First-principles data

The (211) surface of A15 Nb3Sn (Pm-3n) was studied in DFT (r2SCAN) (remark: on (211), next to Nb), where its r2SCAN E_act for surface dissociation of CH₄ (gas-phase initial state) equals 0.181 eV, its DFT-r2SCAN reaction barrier for CH₄ dissociation from the adsorbed molecular precursor equals 0.48 eV, its TS energy for CH₄ bond scission calculated with the r2SCAN meta-GGA equals 0.18 eV and its dissociative chemisorption energy of CH₄ with fragments on neighbouring sites at the r²SCAN level equals -1.03 eV.